Computed values

r²SCAN predicts that zinc-blende CuCl in F-43m, cubic has a unit cell volume (Z = 4) of 153.8 Å³.